{"compound": "Zn3Al2S6", "space_group": "R3", "method": "r2SCAN", "position of the strongest Raman peak [1/cm]": 177, "strongest Raman peak area as % of total spectral area": 27, "scattering efficiency of the strongest Raman-active phonon [×10⁻⁹ per cm per sr]": 150, "Raman scattering efficiency integrated over the whole spectrum [×10⁻⁹ per cm per sr]": 550, "⟨ε_∞⟩": 4.91}